## RbFr5F6 (C2/m)
r²SCAN results
volume of the unit cell (Z = 2): 674.9 Å³
volume per atom: 28.12 Å³

## ZnMnY2C (P4/mmm)
r²SCAN results
remark: doubtful
volume of the unit cell: 96.71 Å³
number of atoms in the cell: 5
volume per atom: 19.34 Å³